Simulation summary

Q: What does r2SCAN give for lithium thallium selenide (LiTlSe2) in #122?
A: The formation enthalpy is -0.7 eV/atom.

Task: estimate the PBE+D3 result for terbium iron garnet (Tb3Fe5O12).
Answer: formation enthalpy -2.2 eV/atom